Computed values

| compound | space group | functional | V 3d orbital occupancy per atom | centroid of the occupied V 3d PDOS (E$_{VBM}$ = 0) [eV] | P 3p orbital occupancy per atom | centroid of the occupied P 3p PDOS (E$_{VBM}$ = 0) [eV] | O 2p orbital occupancy per atom | centroid of the occupied O 2p PDOS (E$_{VBM}$ = 0) [eV] |
|---|---|---|---|---|---|---|---|---|
| Na2SrVO(PO4)2 | Pnma | r2SCAN+U | 3.0 | -3.07 | 1.0 | -5.80 | 5.0 | -3.51 |